{"compound": "antiperovskite Ca3BiN", "space_group": "Pm-3m, cubic", "method": "r2SCAN meta-GGA", "nearest neighbours (Ca–N) [Å]": 2.44, "nearest neighbours (Ca–Bi) [Å]": 3.45}
{"compound": "orthorhombic La3AgN", "space_group": "Cmcm, orthorhombic", "method": "r2SCAN+rVV10", "nearest neighbours (La–N) [Å]": 2.55, "nearest neighbours (La–Ag) [Å]": 3.21}
{"compound": "K3Sb2(NO3)2F7", "space_group": "C2/m", "method": "r2SCAN meta-GGA", "nearest neighbours (N–O) [Å]": 1.25, "nearest neighbours (Sb–F) [Å]": 1.95, "nearest neighbours (K–F) [Å]": 2.76}
{"compound": "Sr2Pd3", "space_group": "Cmce", "method": "r2SCAN meta-GGA", "nearest neighbours (Pd–Pd) [Å]": 2.69, "nearest neighbours (Sr–Pd) [Å]": 3.13}
{"compound": "monoclinic Ba5Cr3O13", "space_group": "P2_1, monoclinic", "method": "r2SCAN+U", "nearest neighbours (Cr–O) [Å]": 1.64, "nearest neighbours (Ba–O) [Å]": 2.38}
{"compound": "Pd12CuZn3", "space_group": "P4/mmm", "method": "r2SCAN meta-GGA", "nearest neighbours (Pd–Cu) [Å]": 2.72, "nearest neighbours (Pd–Pd) [Å]": 2.72, "nearest neighbours (Pd–Zn) [Å]": 2.73}
{"compound": "orthorhombic Sr2Ni3Ge2", "space_group": "Pmma, orthorhombic", "method": "r2SCAN meta-GGA", "nearest neighbours (Ni–Ge) [Å]": 2.32, "nearest neighbours (Sr–Ni) [Å]": 2.86, "nearest neighbours (Sr–Ge) [Å]": 3.22}
{"compound": "monoclinic KLiPuBr5", "space_group": "C2/c, monoclinic", "method": "r2SCAN+rVV10", "nearest neighbours (Li–Br) [Å]": 2.48, "nearest neighbours (Pu–Br) [Å]": 2.86, "nearest neighbours (K–Br) [Å]": 3.22}